Simulation summary

Crystal & Space group & Method & Result \\
\hline
Ga$_2$In$_2$P$_2$SbAs & #1 & r2SCAN & volume of the conventional unit cell (16 atoms) 410.1 Å³; volume per atom 25.63 Å³ \\
rubidium arsenide Rb$_3$As & #225 & MS0 & volume of the unit cell (16 atoms) 619.3 Å³ \\